Q: What does PET-OMAD-S (machine-learned potential) give for YPt2Zn (I4/mmm, No. 139)?
A: The unit cell volume is 136.3 Å³ and the number of formula units Z is 2.

Task: estimate the LAK result for rock-salt KF.
Answer: cell volume V 146.9 Å³ and number of atoms in the cell 8

Task: estimate the GGA-PBEsol result for Ru2NiCu5 (C2/m, No. 12).
Answer: unit cell volume 191.5 Å³ and number of atoms in the cell 16

Task: estimate the vdW-DF-C09 result for PdIrGe (Pm).
Answer: volume of the unit cell (9 atoms) 135.2 Å³